First-principles data

Ge₀.₅₉₃₇₅Si₀.₄₀₆₂₅/Ge₀.₄₆₈₇₅Si₀.₅₃₁₂₅, (001) orientation, at the in-plane lattice constant of Si₀.₅₆₂₅Ge₀.₄₃₇₅ was studied in HSE06 with spin–orbit coupling, where its electron barrier from the first layer into the second equals -0.074 eV, its hole barrier from the first layer into the second equals 0.131 eV, its calculated first layer's gap equals 0.924 eV and its calculated second layer's gap equals 0.981 eV.
Within HSE06 with spin–orbit coupling, Ga₀.₅₆₂₅In₀.₄₃₇₅Sb/MgTe, (110) orientation, at the in-plane lattice constant of CdSe₀.₂₅Te₀.₇₅ (remark: a layer has next to no gap; this method failed a lab check: barrier for electrons) is found to have an electron barrier from the first layer into the second of 1.462 eV.
Within HSE06 with spin–orbit coupling, InSb₀.₃₇₅As₀.₆₂₅/In₀.₉₃₇₅Ga₀.₀₆₂₅As₀.₅Sb₀.₅, (001) orientation, at the in-plane lattice constant of In₀.₆₂₅Ga₀.₃₇₅Sb (remark: a layer has next to no gap) is found to have an electron barrier from the first layer into the second of 0.111 eV, a hole barrier from the first layer into the second of -0.011 eV, a calculated first layer's gap of -0.144 eV and a calculated second layer's gap of -0.044 eV.
Within HSE06 with spin–orbit coupling, AlAs/Al₀.₈₇₅In₀.₁₂₅As, (001) orientation, at the in-plane lattice constant of GaAs is found to have an electron barrier from the first layer into the second of 0.037 eV, a hole barrier from the first layer into the second of -0.139 eV, a calculated first layer's gap of 1.971 eV and a calculated second layer's gap of 1.869 eV.
Within HSE06 with spin–orbit coupling, Al₀.₃₁₂₅In₀.₆₈₇₅As/AlSb₀.₅₆₂₅As₀.₄₃₇₅, (001) orientation, at the in-plane lattice constant of InP is found to have an electron barrier from the first layer into the second of 0.648 eV, a hole barrier from the first layer into the second of -0.172 eV, a calculated first layer's gap of 1.003 eV and a calculated second layer's gap of 1.480 eV.
Within HSE06 with spin–orbit coupling, In₀.₅Ga₀.₅As₀.₅P₀.₅/AlP₀.₂₅As₀.₇₅, (001) orientation, at the in-plane lattice constant of GaAs is found to have an electron barrier from the first layer into the second of 0.0896 eV, a hole barrier from the first layer into the second of 0.531 eV, a calculated first layer's gap of 1.32 eV and a calculated second layer's gap of 1.94 eV.
Within HSE06 with spin–orbit coupling, Ga₀.₆₈₇₅Al₀.₃₁₂₅As/In₀.₃₁₂₅Al₀.₆₈₇₅As₀.₂₅P₀.₇₅, (001) orientation, at the in-plane lattice constant of GaAs is found to have an electron barrier from the first layer into the second of -0.179 eV, a hole barrier from the first layer into the second of 0.519 eV, a calculated first layer's gap of 1.718 eV and a calculated second layer's gap of 2.057 eV.
Within HSE06 with spin–orbit coupling, InP₀.₁₂₅As₀.₈₇₅/InAs₀.₆₈₇₅P₀.₂₅Sb₀.₀₆₂₅, (110) orientation, at the in-plane lattice constant of GaSb is found to have an electron barrier from the first layer into the second of 0.050 eV, a hole barrier from the first layer into the second of -0.035 eV, a calculated first layer's gap of 0.323 eV and a calculated second layer's gap of 0.337 eV.
Al₀.₆₈₇₅Ga₀.₃₁₂₅As₀.₁₈₇₅Sb₀.₈₁₂₅/InAs, (001) orientation, at the in-plane lattice constant of InAs was studied in HSE06 with spin–orbit coupling, where its electron barrier from the first layer into the second equals -1.332 eV, its hole barrier from the first layer into the second equals 0.252 eV, its calculated first layer's gap equals 1.379 eV and its calculated second layer's gap equals 0.300 eV.
Within a dielectric-dependent hybrid with spin–orbit coupling, β-In₀.₅Al₁.₅O₃/β-Al₀.₇₅In₀.₅Ga₀.₇₅O₃, (001) orientation, at the in-plane lattice constant of β-Ga₂O₃ is found to have an electron barrier from the first layer into the second of -0.732 eV, a calculated first layer's gap of 6.107 eV and a calculated second layer's gap of 4.990 eV.
Within a dielectric-dependent hybrid with spin–orbit coupling, β-Ga1.75Al0.25O3/β-AlGa0.75In0.25O3, (010) orientation, at the in-plane lattice constant of β-Ga1.75Al0.25O3 is found to have an electron barrier from the first layer into the second of 0.357 eV, a calculated first layer's gap of 5.310 eV and a calculated second layer's gap of 5.795 eV.
GaAs0.3125Sb0.6875/AlAs0.75Sb0.25 on InP(001) was studied in HSE06 with spin–orbit coupling, where its electron barrier from the first layer into the second equals 0.0597 eV, its hole barrier from the first layer into the second equals 0.788 eV, its calculated first layer's gap equals 0.652 eV and its calculated second layer's gap equals 1.50 eV.
Within HSE06 with spin–orbit coupling, Ga₀.₁₈₇₅In₀.₈₁₂₅P/Ga₀.₃₇₅In₀.₆₂₅As, (001) orientation, at the in-plane lattice constant of InP is found to have an electron barrier from the first layer into the second of -0.431 eV, a hole barrier from the first layer into the second of -0.402 eV, a calculated first layer's gap of 1.368 eV and a calculated second layer's gap of 0.536 eV.
Within HSE06 with spin–orbit coupling, AlP/Hg0.125Mg0.875S on AlP0.875Sb0.125(110) (remark: this method failed a lab check: barrier for electrons) is found to have an electron barrier from the first layer into the second of 0.0112 eV.
β-Ga₁.₇₅In₀.₂₅O₃/β-Ga₂O₃, (001) orientation, at the in-plane lattice constant of β-Al₁.₅In₀.₅O₃ was studied in a dielectric-dependent hybrid with spin–orbit coupling, where its electron barrier from the first layer into the second equals 0.164 eV, its calculated first layer's gap equals 4.86 eV and its calculated second layer's gap equals 5.04 eV.
InAs/GaSb₀.₉₃₇₅As₀.₀₆₂₅, (001) orientation, at the in-plane lattice constant of InP was studied in HSE06 with spin–orbit coupling, where its electron barrier from the first layer into the second equals 1.01 eV, its hole barrier from the first layer into the second equals -0.642 eV, its calculated first layer's gap equals 0.319 eV and its calculated second layer's gap equals 0.688 eV.
Ga₀.₈₇₅Al₀.₁₂₅As/Ga₀.₃₁₂₅Al₀.₆₈₇₅As, (001) orientation, at the in-plane lattice constant of GaAs₀.₅₆₂₅P₀.₄₃₇₅ was studied in HSE06 with spin–orbit coupling, where its electron barrier from the first layer into the second equals -0.0605 eV, its hole barrier from the first layer into the second equals 0.336 eV, its calculated first layer's gap equals 1.53 eV and its calculated second layer's gap equals 1.80 eV.
Within HSE06 with spin–orbit coupling, In₀.₃₁₂₅Ga₀.₆₈₇₅As₀.₇₅Sb₀.₂₅/Al₀.₁₂₅Ga₀.₈₇₅As₀.₃₇₅Sb₀.₆₂₅, (001) orientation, at the in-plane lattice constant of InP is found to have an electron barrier from the first layer into the second of 0.538 eV, a hole barrier from the first layer into the second of -0.205 eV, a calculated first layer's gap of 0.495 eV and a calculated second layer's gap of 0.828 eV.
Within HSE06 with spin–orbit coupling, AlAs0.875P0.125/In0.0625Al0.9375As on Al0.875Ga0.125As(110) is found to have an electron barrier from the first layer into the second of 0.067 eV, a hole barrier from the first layer into the second of -0.121 eV, a calculated first layer's gap of 1.978 eV and a calculated second layer's gap of 1.924 eV.
β-Ga₀.₇₅Al₁.₂₅O₃/β-Al₁.₂₅In₀.₂₅Ga₀.₅O₃, (010) orientation, at the in-plane lattice constant of β-Ga₂O₃ was studied in a dielectric-dependent hybrid with spin–orbit coupling, where its electron barrier from the first layer into the second equals -0.520 eV, its calculated first layer's gap equals 6.367 eV and its calculated second layer's gap equals 5.919 eV.
Within HSE06 with spin–orbit coupling, InAs/AlSb0.6875As0.3125, (110) orientation, at the in-plane lattice constant of AlSb0.6875As0.3125 is found to have an electron barrier from the first layer into the second of 1.168 eV, a hole barrier from the first layer into the second of -0.015 eV, a calculated first layer's gap of 0.348 eV and a calculated second layer's gap of 1.502 eV.
Al₀.₉₃₇₅In₀.₀₆₂₅Sb/InAs, (001) orientation, at the in-plane lattice constant of GaSb was studied in HSE06 with spin–orbit coupling, where its electron barrier from the first layer into the second equals -1.394 eV, its hole barrier from the first layer into the second equals 0.254 eV, its calculated first layer's gap equals 1.402 eV and its calculated second layer's gap equals 0.263 eV.
Within a dielectric-dependent hybrid with spin–orbit coupling, Ba0.5Pb0.5Zr0.25Sn0.75O3/LaScO3 on Ba0.5Pb0.5Zr0.25Sn0.75O3(001) (remark: this method failed a lab check: barrier for electrons) is found to have an electron barrier from the first layer into the second of 1.711 eV.
Cd₀.₆₂₅Zn₀.₃₇₅Se/Cd₀.₆₂₅Mg₀.₃₇₅S₀.₆₂₅Se₀.₃₇₅, (001) orientation, at the in-plane lattice constant of InP was studied in HSE06 with spin–orbit coupling, where its electron barrier from the first layer into the second equals 0.248 eV, its hole barrier from the first layer into the second equals 0.609 eV, its calculated first layer's gap equals 1.62 eV and its calculated second layer's gap equals 2.47 eV.